With DFT (r2SCAN), we obtain for Sc2InP in R-3m an energy above the convex hull of 61 meV per atom, an atomization energy per atom of 4.52 eV per atom, an electronic density of states at the Fermi level N(E_F) of 0.49 per eV per atom, an unrenormalised electronic heat capacity coefficient of 4.64 mJ/(mol K²) and a ρ of 4.46 g/cc. Calculations on TaVAl in Imma, no. 74 with PBEsol+DMFT yield a Sommerfeld coefficient of 6.675 mJ/(mol K²). With r2SCAN+rVV10, harmonic, we obtain for Y2Sn3Sb in Amm2 (element: Sn) an ω_upper/ω_lower of the lowest phonon gap (r2SCAN, 1 if none) of 1, a phonon zero-point energy computed with the r2SCAN functional of 21.3 meV per atom, a vibrational entropy S_vib at 298 K (r2SCAN) of 250.2 J/(mol K), a tin phonon band centre ω_av (r2SCAN) of 103 cm^-1, an average force constant of the Sn atoms from the r2SCAN meta-GGA of 82 N/m and a square root of the one-axis MSD of tin atoms at 0 K calculated with the r²SCAN functional of 0.04 Å. With DFT (r2SCAN), we obtain for Ca3CrN3 in Cmcm, no. 63 a vibrational contribution to the entropy at 50 K of 5.6 J/(mol K), a vibrational contribution to the entropy at 100 K of 30.1 J/(mol K), a vibrational contribution to the entropy at 200 K of 92.4 J/(mol K), a vibrational contribution to the entropy at 298 K of 144.2 J/(mol K), a vibrational contribution to the entropy at 600 K of 252.0 J/(mol K) and a vibrational contribution to the entropy at 1000 K of 337.4 J/(mol K). With DFT (r2SCAN), we obtain for Cu6SnGe in Pmm2, no. 25 an energy above the convex hull of 35 meV per atom, an atomization energy per atom of 3.78 eV per atom, an electronic density of states at the Fermi level N(E_F) of 0.25 per eV per atom, an unrenormalised electronic heat capacity coefficient of 4.72 mJ/(mol K²), a ρ of 8.99 g/cc and a ΔH_f (incl. SOC) of 0.036 eV per atom. Calculations on MgPtPdGa in Pmmm, no. 47 with PBEsol+DMFT yield a Sommerfeld coefficient of 3.884 mJ/(mol K²). Calculations on NiAgSn6 in R-3 with PBEsol+DMFT yield a Sommerfeld coefficient of 7.960 mJ/(mol K²). Calculations on BaCu2SnGe in P4/nmm with DFT (r2SCAN) yield an energy above the convex hull of 71 meV per atom, an atomization energy per atom of 3.72 eV per atom, an electronic density of states at the Fermi level N(E_F) of 0.48 per eV per atom, an unrenormalised electronic heat capacity coefficient of 5.70 mJ/(mol K²), a ρ of 7.02 g/cc and a ΔH_f (incl. SOC) of -0.327 eV per atom. Calculations on Th8Co3IrSe4 in R-3m, no. 166 with r2SCAN+rVV10 yield an energy above the convex hull of 35 meV per atom, an atomization energy per atom of 6.34 eV per atom, an electronic density of states at the Fermi level N(E_F) of 0.81 per eV per atom, an unrenormalised electronic heat capacity coefficient of 30.4 mJ/(mol K²), a ρ of 10.3 g/cc and a ΔH_f (incl. SOC) of -1.083 eV per atom. Calculations on K2TiH5 in P4/mmm, no. 123 with PBEsol+DMFT yield a Sommerfeld coefficient of 25.344 mJ/(mol K²). With DFT (r2SCAN), we obtain for Zr2Nb2Pd in I4/mmm, no. 139 an energy above the convex hull of 0.0 meV per atom, an atomization energy per atom of 5.97 eV per atom, an electronic density of states at the Fermi level N(E_F) of 0.87 per eV per atom, an unrenormalised electronic heat capacity coefficient of 10.30 mJ/(mol K²) and a ρ of 8.27 g/cc. With r2SCAN+rVV10, we obtain for Pm7RhBr12 in R-3, no. 148 an energy above the convex hull of 22 meV per atom, an electronic density of states at the Fermi level N(E_F) of 0.31 per eV per atom, an unrenormalised electronic heat capacity coefficient of 14.4 mJ/(mol K²), a ρ of 5.32 g/cc and a total magnetic moment without the 4f contribution of 0.00 μB per formula unit. Calculations on Ba2EuTaO6 in R-3, no. 148 with DFT (r2SCAN) yield an isochoric molar heat capacity at 50 K of 59 J/(mol K), an isochoric molar heat capacity at 100 K of 120 J/(mol K), an isochoric molar heat capacity at 200 K of 183 J/(mol K), an isochoric molar heat capacity at 298 K of 211 J/(mol K), an isochoric molar heat capacity at 600 K of 238 J/(mol K) and an isochoric molar heat capacity at 1000 K of 245 J/(mol K). Calculations on ScBi in P6_3/mmc, no. 194 with r2SCAN+rVV10 yield an energy above the convex hull of 0.0 meV per atom, an atomization energy per atom of 4.24 eV per atom, an electronic density of states at the Fermi level N(E_F) of 0.20 per eV per atom, an unrenormalised electronic heat capacity coefficient of 0.94 mJ/(mol K²), a ρ of 7.73 g/cc and a ΔH_f (incl. SOC) of -0.844 eV per atom. With DFT (r2SCAN), we obtain for Ta3WMo in C2/m an energy above the convex hull of 0.0 meV per atom, an atomization energy per atom of 7.63 eV per atom, an electronic density of states at the Fermi level N(E_F) of 0.76 per eV per atom, an unrenormalised electronic heat capacity coefficient of 8.90 mJ/(mol K²), a ρ of 16.07 g/cc and a ΔH_f (incl. SOC) of -0.141 eV per atom. Calculations on TiTaSi in Fddd with DFT (r2SCAN) yield an energy above the convex hull of 0.0 meV per atom, an atomization energy per atom of 6.45 eV per atom, an electronic density of states at the Fermi level N(E_F) of 0.66 per eV per atom, an unrenormalised electronic heat capacity coefficient of 4.68 mJ/(mol K²), a ρ of 9.02 g/cc and a ΔH_f (incl. SOC) of -0.681 eV per atom.